| crystal | functional | volumetric mass density [g/cm³] | atomization energy per atom [eV/atom] | density of states at the Fermi level [per eV per atom] | experimental value |
|---|---|---|---|---|---|
| Hf$_{2}$TlC MAX phase | r2SCAN | 13.41 | 6.33 | 0.23 | density 13.65 g/cm³ (M2AX (211 MAX phase), theoretical density from lattice parameters) |